Simulation summary

crystal & symmetry & theory & result \\
\hline
tetragonal Hf2Zr3Zn & No. 123 & r²SCAN & magnitude of the Zn quadrupole coupling constant 5.49 MHz; frequency of the uppermost Zn NQR line 1.65 MHz \\
scheelite-type KReO4 & - & r²SCAN & magnitude of the Re quadrupole coupling constant 181 MHz; frequency of the uppermost Re NQR line 54.2 MHz; oxygen electric field gradient (Vzz) 2.95 ×10²¹ V/m²; O quadrupolar asymmetry parameter ηQ 0.18; magnitude of the O quadrupole coupling constant 1.82 MHz; frequency of the uppermost O NQR line 0.544 MHz \\
Hf2Zn2Sn & Cmmm & r²SCAN & magnitude of the Zn quadrupole coupling constant 9.86 MHz; frequency of the uppermost Zn NQR line 2.95 MHz; tin electric field gradient (Vzz) -11.7 ×10²¹ V/m²; Sn quadrupolar asymmetry parameter ηQ 0.98 \\
Cs2PoBr4Cl2 & I4/mmm & r2SCAN+rVV10 & magnitude of the Cl quadrupole coupling constant 28.1 MHz; frequency of the uppermost Cl NQR line 14.1 MHz \\
monoclinic Y4RuPd & No. 15 & r²SCAN & magnitude of the Pd quadrupole coupling constant 131 MHz; frequency of the uppermost Pd NQR line 37.8 MHz \\
tetragonal LaAu2Ga2 & No. 139 & r²SCAN & magnitude of the Ga quadrupole coupling constant 5.08 MHz; frequency of the uppermost Ga NQR line 2.54 MHz \\
Ba2Au6Ga & P-3m1 & r²SCAN & magnitude of the Ga quadrupole coupling constant 2.67 MHz; frequency of the uppermost Ga NQR line 1.33 MHz \\
GdMgPt & P-62m & r²SCAN & magnitude of the Mg quadrupole coupling constant 3.26 MHz; frequency of the uppermost Mg NQR line 0.896 MHz \\
orthorhombic RbK2InSb2 & No. 72 & r2SCAN+rVV10 & magnitude of the K quadrupole coupling constant 3.41 MHz; frequency of the uppermost K NQR line 1.75 MHz; indium electric field gradient (Vzz) -0.81 ×10²¹ V/m²; In quadrupolar asymmetry parameter ηQ 0.00; magnitude of the In quadrupole coupling constant 15.2 MHz; frequency of the uppermost In NQR line 2.54 MHz \\
orthorhombic Ba2ZnAs2 & No. 72 & r2SCAN+rVV10 & magnitude of the Zn quadrupole coupling constant 0.331 MHz; frequency of the uppermost Zn NQR line 0.091 MHz; arsenic electric field gradient (Vzz) -8.63 ×10²¹ V/m²; As quadrupolar asymmetry parameter ηQ 0.24; magnitude of the As quadrupole coupling constant 64.9 MHz; frequency of the uppermost As NQR line 32.7 MHz \\
rhombohedral LaAuO2 & No. 166 & r²SCAN & magnitude of the O quadrupole coupling constant 5.86 MHz; frequency of the uppermost O NQR line 1.76 MHz \\
trigonal ScHfCS & No. 164 & r²SCAN & magnitude of the Hf quadrupole coupling constant 51.4 MHz; frequency of the uppermost Hf NQR line 11.0 MHz; sulfur electric field gradient (Vzz) 2.39 ×10²¹ V/m²; S quadrupolar asymmetry parameter ηQ 0.00; magnitude of the S quadrupole coupling constant 4.02 MHz; frequency of the uppermost S NQR line 2.01 MHz \\
orthorhombic CaMg14NiO16 & No. 47 & r2SCAN+U & magnitude of the Ni quadrupole coupling constant 24.6 MHz; frequency of the uppermost Ni NQR line 12.3 MHz \\
monoclinic Ba2LaCo2TaO8 & No. 10 & r2SCAN+U & magnitude of the La quadrupole coupling constant 19.0 MHz; frequency of the uppermost La NQR line 4.04 MHz; cobalt electric field gradient (Vzz) -9.35 ×10²¹ V/m²; Co quadrupolar asymmetry parameter ηQ 0.17; magnitude of the Co quadrupole coupling constant 94.9 MHz; frequency of the uppermost Co NQR line 20.3 MHz \\
trigonal LaCrTaO6 & No. 163 & r2SCAN+U & magnitude of the Cr quadrupole coupling constant 36.1 MHz; frequency of the uppermost Cr NQR line 18.1 MHz; tantalum electric field gradient (Vzz) 9.75 ×10²¹ V/m²; Ta quadrupolar asymmetry parameter ηQ 0.00; magnitude of the Ta quadrupole coupling constant 747 MHz; frequency of the uppermost Ta NQR line 160 MHz \\
rhombohedral CaMg2Pd4Sn & No. 166 & r²SCAN & magnitude of the Mg quadrupole coupling constant 0.216 MHz; frequency of the uppermost Mg NQR line 0.065 MHz; tin electric field gradient (Vzz) -4.88 ×10²¹ V/m²; Sn quadrupolar asymmetry parameter ηQ 0.00 \\
tetragonal Ag2ZnGeTe4 & No. 82 & r2SCAN+rVV10 & magnitude of the Ge quadrupole coupling constant 0.161 MHz; frequency of the uppermost Ge NQR line 0.027 MHz; tellurium electric field gradient (Vzz) 45.4 ×10²¹ V/m²; Te quadrupolar asymmetry parameter ηQ 0.31 \\
Ca2MgRh5B2 & P4/mbm & r²SCAN & magnitude of the Mg quadrupole coupling constant 1.29 MHz; frequency of the uppermost Mg NQR line 0.386 MHz; boron electric field gradient (Vzz) 0.31 ×10²¹ V/m²; B quadrupolar asymmetry parameter ηQ 0.30; magnitude of the B quadrupole coupling constant 0.305 MHz; frequency of the uppermost B NQR line 0.155 MHz \\
triclinic La4CuZnRh2O12 & No. 2 & r2SCAN+U & magnitude of the Zn quadrupole coupling constant 7.93 MHz; frequency of the uppermost Zn NQR line 2.12 MHz \\
rhombohedral Ba3MnPuS6 & No. 167 & r2SCAN+rVV10 & magnitude of the Mn quadrupole coupling constant 5.71 MHz; frequency of the uppermost Mn NQR line 1.71 MHz; sulfur electric field gradient (Vzz) 3.19 ×10²¹ V/m²; S quadrupolar asymmetry parameter ηQ 0.15; magnitude of the S quadrupole coupling constant 5.35 MHz; frequency of the uppermost S NQR line 2.69 MHz \\
orthorhombic Co2PdZn8 & No. 71 & r²SCAN & magnitude of the Pd quadrupole coupling constant 49.9 MHz; frequency of the uppermost Pd NQR line 14.9 MHz \\
monoclinic LaOsGeSi & No. 11 & r²SCAN & magnitude of the Ge quadrupole coupling constant 46.9 MHz; frequency of the uppermost Ge NQR line 7.18 MHz; silicon electric field gradient (Vzz) -2.16 ×10²¹ V/m²; Si quadrupolar asymmetry parameter ηQ 0.48 \\
monoclinic Sn3S2Cl2 & No. 12 & r2SCAN+rVV10 & magnitude of the Cl quadrupole coupling constant 11.6 MHz; frequency of the uppermost Cl NQR line 5.86 MHz \\
monoclinic Mn2TaSe6 & No. 12 & r2SCAN+rVV10 & magnitude of the Ta quadrupole coupling constant 1081 MHz; frequency of the uppermost Ta NQR line 226 MHz \\